DFT results

DFT (r2SCAN) predicts that CsLiZn₂H₆ [C2/c, No. 15] has a volume of the unit cell of 668.0 Å³ and a number of formula units Z of 4.